Q: What does r2SCAN give for Cs2HfCl6 (space group #164)?
A: The volume of the conventional unit cell (9 atoms) is 281.2 Å³.

Q: What does SevenNet-l3i5 (machine-learned potential) give for Cd4S3Se (space group #156)?
A: The conventional cell volume is 217.1 Å³, the number of atoms in the cell is 8 and the volume per atom is 27.14 Å³.

Q: What does r2SCAN give for Y3Ni6N (space group #12)?
A: The unit-cell volume (120 atoms) is 1786 Å³.

Task: estimate the r2SCAN+rVV10 result for NaCN2H (space group #57).
Answer: cell volume 225.0 Å³ and number of atoms in the cell 20

Q: What does PBEsol give for Mg4SiGe (space group #123)?
A: The unit-cell volume is 127.4 Å³ and the number of formula units Z is 1.

Q: What does HISS give for La2SbSe (space group #12)?
A: The cell volume V (Z = 2) is 252.0 Å³.

Q: What does PBEsol give for Sc5NiN6 (space group #164)?
A: The unit cell volume (12 atoms) is 126.3 Å³.

Task: estimate the rigid-ion Morse (force field) result for Li10Zn4O9 (space group #137).
Answer: unit-cell volume 441.0 Å³ and number of atoms in the cell 46

Q: What does r2SCAN give for Ba2HfOS3 (space group #139)?
A: The volume of the unit cell is 2782 Å³ and the number of atoms in the cell is 112.

Q: What does r2SCAN give for PdAg3 (space group P63/mmc)?
A: The unit cell volume (8 atoms) is 133.4 Å³.

Q: What does r2SCAN+U give for CoHfO3 (space group #148)?
A: The conventional cell volume (hexagonal axes) is 347.1 Å³ and the number of formula units Z is 6.

Task: estimate the rev-vdW-DF2 result for MgAl2Se4 (space group #166).
Answer: conventional cell volume (hexagonal axes, 21 atoms) 508.5 Å³